Computed values

MgAgAl in Imma, No. 74 | r2SCAN | reflectivity (450 nm) 73 % | reflectivity (550 nm) 71 % | reflectivity (633 nm) 72 % | reflectivity (650 nm) 72 %
Ce2PO2 in P-3m1, No. 164 | r2SCAN | reflectivity (450 nm) 34 % | reflectivity (550 nm) 37 % | reflectivity (633 nm) 35 % | reflectivity (650 nm) 37 %
Ga2SnBi in P21/m, No. 11 | r2SCAN+rVV10 | reflectivity (450 nm) 79 % | reflectivity (550 nm) 84 % | reflectivity (633 nm) 87 % | reflectivity (650 nm) 87 %
Ca2Ir2Ga in C2/c, No. 15 | r2SCAN | reflectivity (450 nm) 44 % | reflectivity (550 nm) 44 % | reflectivity (633 nm) 45 % | reflectivity (650 nm) 45 %